DFT results

Crystal; Space group; Functional; Net magnetic moment per formula unit [μB]
cubic tristrontium dinitride; Ia-3; r²SCAN; 0.00